crystal & space group & system & theory & remark & result & experiment \\
\hline
Se2SnTa & P63/mmc & - & r2SCAN & - & E_above_hull 28 meV atom⁻¹; E_coh per atom 4.75 eV/atom; density of states at the Fermi level 0.30 per eV per atom; γ_bare 2.80 mJ/(mol K²); calculated density 8.04 g/cm^3; formation energy with SOC -0.678 eV/atom & - \\
Ni3S2Sb2 & I213 & - & r2SCAN & - & E_above_hull 35 meV atom⁻¹; E_coh per atom 3.89 eV/atom; density of states at the Fermi level 0.27 per eV per atom; γ_bare 4.41 mJ/(mol K²); calculated density 6.69 g/cm^3; formation energy with SOC -0.324 eV/atom & - \\
GaRhRu2Sc4 & R-3m & - & r2SCAN & - & E_above_hull 27 meV atom⁻¹; E_coh per atom 5.38 eV/atom; density of states at the Fermi level 0.61 per eV per atom; γ_bare 11.44 mJ/(mol K²); calculated density 6.83 g/cm^3 & - \\
Al20ScV2 & Fd-3m & - & r2SCAN & - & E_above_hull 17 meV atom⁻¹; E_coh per atom 3.89 eV/atom; density of states at the Fermi level 0.33 per eV per atom; γ_bare 17.9 mJ/(mol K²); calculated density 3.10 g/cm^3 & - \\
Au2Pd3Pt3 & C2/m & - & r2SCAN & - & E_above_hull 57 meV atom⁻¹; E_coh per atom 4.54 eV/atom; density of states at the Fermi level 1.29 per eV per atom; γ_bare 24.40 mJ/(mol K²); calculated density 17.19 g/cm^3; formation energy with SOC -0.026 eV/atom & - \\
Ru5PdAl6 & Immm & - & r2SCAN & - & E_above_hull 2 meV atom⁻¹; E_coh per atom 5.56 eV/atom; density of states at the Fermi level 0.61 per eV per atom; γ_bare 17.2 mJ/(mol K²); calculated density 8.02 g/cm^3 & - \\
Al2TiW5 & P-4m2 & - & PBEsol+DMFT & - & electronic heat capacity coefficient 9.784 mJ/(mol K²) & - \\
LiO2Ta & P63/mmc & - & r2SCAN & - & Cv (T = 50 K) 5.2 J/(mol K); Cv (T = 100 K) 22.0 J/(mol K); Cv (T = 200 K) 56.4 J/(mol K); Cv (T = 298 K) 75.2 J/(mol K); Cv (T = 600 K) 92.4 J/(mol K); Cv (T = 1000 K) 97.2 J/(mol K) & - \\
BaZnOSe & P3m1 & - & r2SCAN & - & entropy of lattice vibrations at 50 K 21.6 J/(mol K); entropy of lattice vibrations at 100 K 56.0 J/(mol K); entropy of lattice vibrations at 200 K 107.2 J/(mol K); entropy of lattice vibrations at 298 K 142.4 J/(mol K); entropy of lattice vibrations at 600 K 208.8 J/(mol K); entropy of lattice vibrations at 1000 K 259.2 J/(mol K) & - \\
MgZrIrPd & F-43m & - & r2SCAN & - & E_above_hull 67 meV atom⁻¹; E_coh per atom 5.43 eV/atom; density of states at the Fermi level 0.51 per eV per atom; γ_bare 4.80 mJ/(mol K²); calculated density 10.25 g/cm^3; formation energy with SOC -0.766 eV/atom & - \\
Ge2O6Si & C2/c & - & r2SCAN & - & entropy of lattice vibrations at 50 K 17.1 J/(mol K); entropy of lattice vibrations at 100 K 47.7 J/(mol K); entropy of lattice vibrations at 200 K 108.9 J/(mol K); entropy of lattice vibrations at 298 K 161.1 J/(mol K); entropy of lattice vibrations at 600 K 282.6 J/(mol K); entropy of lattice vibrations at 1000 K 387.9 J/(mol K) & - \\
LaSe2Y & R3m & - & r²SCAN+rVV10 & - & E_above_hull 34 meV atom⁻¹; E_coh per atom 5.62 eV/atom; density of states at the Fermi level 0.26 per eV per atom; γ_bare 2.44 mJ/(mol K²); calculated density 6.12 g/cm^3 & - \\
CdIn2Sc & P4/mmm & - & r²SCAN, harmonic & - & band-edge frequency ratio f_upper/f_lower of the first phononic bandgap calculated with r2SCAN (1 if no gap exists) 1.21; zero-point energy (r2SCAN) 22.1 meV atom⁻¹; r2SCAN vibrational entropy at 298 K 165.6 J/(mol K) & - \\
AgMo6Pt & Pm-3 & - & PBEsol & - & lowest optical phonon frequency at Γ (imaginary shown as negative) 99.34 cm-1; coefficient of linear expansion at 300 K averaged over the three principal axes 6.960 ×10⁻⁶ K⁻¹; mean Gruneisen parameter ⟨γ⟩ (300 K) 2.146; Cp (300 K) 195.52 J/(mol K); absolute entropy at 298.15 K 264.00 J/(mol K) & - \\
BaLaAlO4 & P212121 & - & r2SCAN & - & equilibrium volume at 300 K 15.14 Å3/atom; crystal density (300 K) 5.75 g/cm^3; static bulk modulus B0 113 GPa; 0 K bulk modulus 110 GPa; 300 K bulk modulus 107 GPa; heat capacity at constant pressure (T = 300 K) 141.4 J/(mol K) & - \\
Sn2TaTi3 & Cmmm & - & r2SCAN & - & E_above_hull 22 meV atom⁻¹; E_coh per atom 5.07 eV/atom; density of states at the Fermi level 0.60 per eV per atom; γ_bare 8.46 mJ/(mol K²); calculated density 8.50 g/cm^3; formation energy with SOC -0.310 eV/atom & - \\
amorphous Sb35Se65 & - & - & r²SCAN+rVV10 & - & phonon entropy at 300 K 5.41 k_B per atom; vibrational zero-point energy 21.9 meV atom⁻¹ & - \\
ZrNbCN & P4/mmm & - & PBEsol+DMFT & - & electronic heat capacity coefficient 3.888 mJ/(mol K²) & - \\
Bi2Hf4V & I4/mcm & - & r2SCAN & - & E_above_hull 0.0 meV atom⁻¹; E_coh per atom 5.22 eV/atom; density of states at the Fermi level 0.73 per eV per atom; γ_bare 12.11 mJ/(mol K²); calculated density 11.8 g/cm^3; formation energy with SOC -0.251 eV/atom & - \\
FeGa2Pd & P4/mmm & - & r2SCAN & - & E_above_hull 98 meV atom⁻¹; E_coh per atom 3.90 eV/atom; density of states at the Fermi level 0.31 per eV per atom; γ_bare 2.96 mJ/(mol K²); calculated density 9.33 g/cm^3 & - \\
BeNb3Ta2 & R-3m & - & PBEsol+DMFT & - & electronic heat capacity coefficient 13.488 mJ/(mol K²) & - \\
Sb–Te–Se glass (39 at.% Sb, 21 at.% Te and 40 at.% Se) & - & - & r²SCAN+rVV10 & a learned potential made the glass & phonon entropy at 300 K 5.66 k_B per atom; vibrational zero-point energy 19.8 meV atom⁻¹ & - \\
As3CsIn2Zn & P42/mmc & - & r²SCAN+rVV10, harmonic & - & band-edge frequency ratio f_upper/f_lower of the first phononic bandgap calculated with r2SCAN (1 if no gap exists) 1; zero-point energy (r2SCAN) 23.4 meV atom⁻¹; r2SCAN vibrational entropy at 298 K 299.6 J/(mol K) & - \\
MnRh5Ti6 & Cmmm & - & r2SCAN & - & E_above_hull 38 meV atom⁻¹; E_coh per atom 5.58 eV/atom; density of states at the Fermi level 0.99 per eV per atom; γ_bare 28.0 mJ/(mol K²); calculated density 8.21 g/cm^3 & - \\
GeHfMn & I4/mmm & - & r2SCAN & - & E_above_hull 57 meV atom⁻¹; E_coh per atom 5.06 eV/atom; density of states at the Fermi level 0.62 per eV per atom; γ_bare 4.41 mJ/(mol K²); calculated density 10.1 g/cm^3; formation energy with SOC -0.576 eV/atom & - \\
AuMg3Rh2Y3 & P-62m & - & r2SCAN & - & E_above_hull 15 meV atom⁻¹; E_coh per atom 4.21 eV/atom; density of states at the Fermi level 0.58 per eV per atom; γ_bare 12.42 mJ/(mol K²); calculated density 6.45 g/cm^3; formation energy with SOC -0.684 eV/atom & - \\
NdZn5 & P6/mmm & - & r2SCAN & - & entropy of lattice vibrations at 50 K 28.2 J/(mol K); entropy of lattice vibrations at 100 K 88.2 J/(mol K); entropy of lattice vibrations at 200 K 175.8 J/(mol K); entropy of lattice vibrations at 298 K 232.2 J/(mol K); entropy of lattice vibrations at 600 K 334.8 J/(mol K); entropy of lattice vibrations at 1000 K 411.0 J/(mol K) & - \\
Au & P63/mmc & - & r²SCAN+rVV10, quasi-harmonic to first order, at constant pressure, with the electrons' part, if any & - & Cp(300 K) from r2SCAN 25.2 J/(mol K) & Au (phase not stated): heat capacity 25.4 J/(mol K) (293 K, listed as c_v) \\
Co2IrRuTa2Zn2 & P-4m2 & - & r2SCAN & - & E_above_hull 36 meV atom⁻¹; E_coh per atom 5.58 eV/atom; density of states at the Fermi level 0.28 per eV per atom; γ_bare 5.20 mJ/(mol K²); calculated density 13.5 g/cm^3; formation energy with SOC -0.371 eV/atom & - \\
La8Ir3Te4S & R-3m & - & r²SCAN+rVV10 & - & E_above_hull 18 meV atom⁻¹; E_coh per atom 5.87 eV/atom; density of states at the Fermi level 0.75 per eV per atom; γ_bare 28.2 mJ/(mol K²); calculated density 7.67 g/cm^3; formation energy with SOC -1.492 eV/atom & - \\
F6MgPd & R-3 & - & r²SCAN, quasi-harmonic to first order, at constant pressure, with the electrons' part, if any & - & Cp(300 K) from r2SCAN 161.6 J/(mol K) & - \\
Ti2Co7 & - & (001) film, about 12 Å thick & PBEsol+DMFT & - & electronic heat capacity coefficient 88.200 mJ/(mol K²) & - \\